formula, space group, theory, remark, result, observed
CuNbO3, P21/c, HSE06 + SOC, -, intrinsic σ/τ at 900 K 0.00022 ×10¹⁸ per Ω m s, -
NbNi12Ga3, P4/mmm, r²SCAN, -, incompressibility 210 GPa, -
CsLuS2, P63/mmc, HSE, -, calculated bandgap energy 3.04 eV, -
Cd2OS, P3m1, optPBE-vdW, -, atomic volume 21.5 Å^3/atom, -
ScMoAl, Imma, r²SCAN, -, nearest-neighbour Mo–Mo distance 2.60 angstrom; nearest-neighbour Al–Al distance 2.68 angstrom; minimum scandium–aluminum bond distance d_min 3.06 angstrom, -
AlSiP3, Pnma, r²SCAN, -, heat of formation -0.38 eV atom⁻¹, -
TaRhCo4, F-43m, GGA-PBEsol, without LO-TO splitting, top zone-centre optical mode 387 cm-1, -
rock-salt TaC, Fm-3m, PET-OMAD-S (machine-learned potential), -, isotropic aggregate VP 5.934 km/s; transverse acoustic velocity vT in polycrystalline form 3.267 km/s; Debye temperature ΘD from the average sound velocity 488.4 K, "Debye temperature = 459 K (NaCl type, 298 K, diffraction, X-ray Debye-Waller factors)"